Rb3Au3Zn4 [P21/m]
functional: r2SCAN meta-GGA
volume: 29.9 Å³/atom

Li2FeAlO4 [C2221]
functional: r2SCAN+U
volume: 11.0 Å³/atom